HSE gives Rb₂PtTe₂ (Immm) a clamped-ion dielectric permittivity ε(∞) of 5.96, a refractive index of 2.44, a linear birefringence of 1.006, a reflectivity below the band gap of 0.175 and an electronic polarizability of 25.5 Å³ per formula unit. HSE predicts that praseodymium formate (R3m) has a clamped-ion dielectric permittivity ε(∞) of 2.81, a refractive index of 1.68, a linear birefringence of 0.016, a reflectivity below the band gap of 0.064 and an electronic polarizability of 12.1 Å³ per formula unit.